| Compound | Space group | Case | Method | Remark | Result |
|---|---|---|---|---|---|
| CdMoO6Te | P-421m | O self-interstitial | hybrid DFT (HSE06) | - | double donor level (1+/2+) above Ev 1.04 eV; double donor level (1+/2+) below Ec 3.28 eV; donor level (0/1+) above Ev 1.34 eV; donor level (0/1+) below Ec 2.99 eV; transition level (2−/0) above Ev 2.27 eV; transition level (2−/0) below Ec 2.05 eV |
| marcasite-type FeSe2 | Pnnm | I on Se's site | r2SCAN with HSE06 band edges | - | donor level (0/1+) above Ev 1.57 eV; donor level (0/1+) below Ec 0.02 eV |
| ordered In0.25Al0.75As | P-43m | substitutional Mg impurity at the Al site | r2SCAN with HSE06 band edges | - | acceptor level (1−/0) above Ev 0.12 eV; acceptor level (1−/0) below Ec 2.05 eV |
| InSiTe3 | P-31m | substitutional I impurity at the Te site | hybrid DFT (HSE06) | further charges may be stable | donor level (0/1+) above Ev 0.94 eV; donor level (0/1+) below Ec 0.02 eV |
| ordered Mg0.25Zn0.75S | P-43m | substitutional Li impurity at the Zn site | r2SCAN with HSE06 band edges | further charges may be stable | acceptor level (1−/0) above Ev 0.50 eV; acceptor level (1−/0) below Ec 3.07 eV |
| La2W2O9 | P-1 | interstitial W | hybrid DFT (HSE06) | - | transition level (5+/6+) above Ev 1.94 eV; transition level (5+/6+) below Ec 2.55 eV; triple donor level (2+/3+) above Ev 3.02 eV; triple donor level (2+/3+) below Ec 1.47 eV; double donor level (1+/2+) above Ev 3.64 eV; double donor level (1+/2+) below Ec 0.85 eV |
| N12OP6Zn4 | I-43m | Zn on the N site | DD-RSH-CAM | further charges may be stable | transition level (1+/3+) above Ev 3.07 eV; transition level (1+/3+) below Ec 2.62 eV; transition level (1−/1+) above Ev 3.75 eV; transition level (1−/1+) below Ec 1.94 eV; transition level (3−/1−) above Ev 5.27 eV; transition level (3−/1−) below Ec 0.42 eV |
| K2O12P4Sr | I-4 | K on the Sr site | r2SCAN with HSE06 band edges | further charges may be stable | acceptor level (1−/0) above Ev 2.03 eV; acceptor level (1−/0) below Ec 5.61 eV |
| baddeleyite (O2Zr) | - | defect pair of a substitutional Ge impurity at the Zr site and a substitutional Sc impurity at the Zr site | hybrid DFT (HSE06) | - | acceptor level (1−/0) above Ev 0.95 eV; acceptor level (1−/0) below Ec 4.26 eV; transition level (3−/1−) above Ev 3.85 eV; transition level (3−/1−) below Ec 1.35 eV |
| Ca2Li4MgN6Si2 | C2/m | H interstitial defect | hybrid DFT (HSE06) | - | transition level (1−/1+) above Ev 2.98 eV; transition level (1−/1+) below Ec 1.61 eV |
| ZnSO4 | Pnma | Zn vacancy | r2SCAN with HSE06 band edges | By its imaginary polar vibration the perfect crystal would distort at 0 K, and these numbers are for the undistorted form | double acceptor level (2−/1−) above Ev 1.93 eV; double acceptor level (2−/1−) below Ec 4.30 eV |
| stannite CdCu2Se4Sn | - | substitutional Li impurity at the Cd site | r2SCAN with HSE06 band edges | - | acceptor level (1−/0) above Ev 0.04 eV; acceptor level (1−/0) below Ec 0.57 eV |